Calculations on AgMnPdO4 (space group No. 74) with r2SCAN+U yield a maximum sphere-projected spin moment of 3.44 μB, an average spin splitting in the highest 1 eV of occupied states of 0.053 eV, an average spin splitting in the lowest 1 eV of unoccupied states of 0.050 eV and an energy of the lowest competing magnetic order relative to the lowest altermagnetic order of 1.4 meV per magnetic atom.